r²SCAN+U+rVV10 gives CoVO4 (space group P2/c) a unit-cell volume of 107.4 Å³, a number of atoms in the cell of 12 and a volume per atom of 8.950 Å³.

DFT-r2SCAN predicts that ScTi2 (space group P-62m) has a unit cell volume (Z = 2) of 117.8 Å³.

DFT-r2SCAN predicts that Sc2SbS (space group Pnma) has a unit cell volume of 354.8 Å³ and a number of formula units Z of 4.

r²SCAN+rVV10 predicts that RbCdAs (space group Pnma) has a unit cell volume of 322.0 Å³ and a number of atoms in the cell of 12.

DFT (LDA) predicts that fcc ruthenium metal has a unit-cell volume of 52.69 Å³ and a number of atoms in the cell of 4.

r²SCANh predicts that LiCuSi4P6 (space group Cm) has a unit cell volume (24 atoms) of 438.0 Å³.

DFT-PBEsol gives ZrNbSi2 (space group P21/m) a volume of the conventional unit cell of 129.3 Å³ and a number of formula units Z of 2.

vdW-DF3-opt2 predicts that Cu3VS3Se (space group R3m) has a cell volume (hexagonal axes, Z = 3) of 467.1 Å³.

SCAN+rVV10 gives Cs2RbGaF6 (space group R-3) (remark: doubtful) a unit cell volume (hexagonal axes) of 561.8 Å³ and a number of formula units Z of 3.

PBEsol+U predicts that PrCo2B2 (space group I4/mmm) has a cell volume of 125.2 Å³ and a number of atoms in the cell of 10.

DFT-PBEsol gives Fe2CoSi (space group Cmcm) a unit cell volume of 169.8 Å³ and a number of atoms in the cell of 16.

DFT-PBEsol gives KLaTiBiO6 (space group F-43m) a cell volume (Z = 4) of 548.6 Å³.

DFT-r2SCAN predicts that Y6ScInN8 (space group P2/m) has a cell volume V of 224.2 Å³ and a number of formula units Z of 1.

DFT-PBEsol predicts that wurtzite indium(III) phosphide (space group P63mc) has a volume of the conventional unit cell (Z = 2) of 101.1 Å³.

DFT-r2SCAN predicts that NbPtSi (space group Pnma) has a unit cell volume (12 atoms) of 182.3 Å³.

DFT-r2SCAN predicts that Cu2VO5 (space group P-1) has a unit cell volume of 352.0 Å³ and a number of atoms in the cell of 32.

DFT-PBEsol gives Ag3TeSe3Cl (space group R3m) a unit cell volume (hexagonal axes) of 646.7 Å³ and a number of atoms in the cell of 24.

MACE-MPA-0+D3(BJ) (machine-learned potential) predicts that SiSSe (space group Pm) has a unit cell volume of 138.4 Å³ and a number of formula units Z of 2.

DFT-r2SCAN predicts that B1 strontium selenide has a unit cell volume (8 atoms) of 246.9 Å³.

DFT-PBEsol predicts that Sc2MnNi2Sn (space group P-3m1) has a cell volume of 93.10 Å³ and a number of formula units Z of 1.

DFT-r2SCAN gives V2SiC (space group P63/mmc) a unit cell volume of 89.44 Å³ and a number of formula units Z of 2.

DFT (LDA) predicts that indium monotelluride (space group P63/mmc) has a conventional cell volume of 117.0 Å³, a number of formula units Z of 2 and a volume per atom of 29.26 Å³.

DFT-HSE06 gives NaLa2Ga3GeAs4O2 (space group P3m1) a unit cell volume of 288.5 Å³ and a number of formula units Z of 1.

r²SCAN+rVV10 predicts that lead cyanamide (space group Pnma) has a volume of the unit cell (16 atoms) of 248.3 Å³.